Compound  Functional  Remark  Result  measured
cubic GeTe (100)/hexagonal Na3As (0001), coincidence cell 2  r2SCAN+rVV10  -  work of separation 0.654 J/m²; shortest distance across 2.54 Å; interface dipole 2.10 eV  -
orthorhombic CaSO4 (100)/monoclinic V2O5 (001)  r2SCAN+rVV10  -  work of separation 0.341 J/m²; shortest distance across 2.57 Å; interface dipole 0.401 eV  -
rhombohedral Ga7Te10 (01-12)/tetragonal AlGaAs2 (112) [zincblende (110)]  r2SCAN+rVV10  -  work of separation 0.602 J/m²; shortest distance across 2.47 Å; interface dipole 0.260 eV  -
tetragonal Ba2ZrS4 (001)/cubic HoN (100)  r2SCAN+rVV10  -  work of separation 0.567 J/m²; shortest distance across 3.06 Å; interface dipole -0.242 eV  -
cubic Cu (111)/tetragonal CdZnTe2 (100) [zincblende (110)]  r2SCAN+rVV10  this method failed a lab check: work of separation  work of separation 1.23 J/m²  -
Pm-3m Ca3BiN(100) on C2/c LiTa3O8(010)  r2SCAN+rVV10  -  work of separation 2.45 J/m²; shortest distance across 1.88 Å; interface dipole -2.14 eV  -
tetragonal GeO2 (100)/cubic Lu2O3 (110)  r2SCAN+rVV10  -  work of separation 1.04 J/m²; shortest distance across 1.77 Å; interface dipole 1.91 eV  -
Pm-3m FeCo(110) on P6/mmm TiB2(10-12)  r2SCAN+rVV10  -  work of separation 3.99 J/m²; shortest distance across 1.93 Å; contact potential -0.0951 eV  -
bilayer of FeGa2S4  r2SCAN+rVV10  this method failed a lab check: work of separation  work of separation 0.263 J/m²  -
Pt (001) deposited on Al2O3 (01−12) (corundum type)  r2SCAN+rVV10  this method failed a lab check: a work of adhesion's change between two substrates  work of separation 1.47 J/m²; work of adhesion (at most twice the metal's surface energy) 1.47 J/m²; contact angle 114 degrees  Pt on Al2O3 (α): work of adhesion = 2.16 J/m² ((0001) face, liquid metal, sessile drop)
cubic NaCl (110)/orthorhombic YScO3 (100)  r2SCAN+rVV10  -  work of separation 0.924 J/m²; shortest distance across 2.18 Å; interface dipole -0.769 eV  -
cubic LaNi2 (100)/monoclinic Pt6Si5 (001)  r2SCAN+rVV10  -  work of separation 3.64 J/m²; shortest distance across 2.17 Å; contact potential -1.70 eV  -
cubic HoTe (100)/cubic InP (110)  r2SCAN+rVV10  this method failed a lab check: work of separation  work of separation 1.09 J/m²  -
Fm-3m Rb2Se(110) on Immm LiC(011), fit 2  r2SCAN+rVV10  -  work of separation 0.342 J/m²; shortest distance across 2.49 Å; interface dipole -0.360 eV  -
cubic RuAl (110)/cubic RbI (110)  r2SCAN+rVV10  this method failed a lab check: work of separation  work of separation 0.598 J/m²  -
cubic Pd (100)/triclinic Nb2Se9 (001)  r2SCAN+rVV10  this method failed a lab check: work of separation  work of separation 2.08 J/m²  -